AgCoIrO6 [P-31c, trigonal] / r2SCAN+U / field gradient Vzz (Ag) 3.24 ×10²¹ V/m² / quadrupole coupling size (Co) 6.93 MHz / highest NQR line (Co) 1.36 MHz
LaIr2GaSn [P4/nmm, tetragonal] / r2SCAN / plasma frequency 3.64 eV / rms Fermi velocity 3.91 ×10⁵ m/s / resistivity times mean free path 15.7 ×10⁻¹⁶ Ω m² / lowest plasma frequency 2.98 eV / highest plasma frequency 3.93 eV / resistivity times mean free path along best axis 13.9 ×10⁻¹⁶ Ω m²